Calculated properties

Q: What does r2SCAN+D3 give for ilmenite (FeTiO3)?
A: The net magnetic moment is 4.0 μB/formula unit.

Task: estimate the r²SCAN result for rhombohedral Sr3Ca4Zn8Os(CO3)16 (space group R-3, no. 148).
Answer: net magnetic moment per f.u. 0.00 μB

Task: estimate the r²SCAN result for Hg4In4Pb9 (space group I4/m).
Answer: total spin moment 0.00 μB per formula unit

Q: What does LDA give for Fe3CoPd3Ni5 (space group Pmm2) (remark: another spin order may be lower)?
A: The total spin moment is 14.56 μB/formula unit.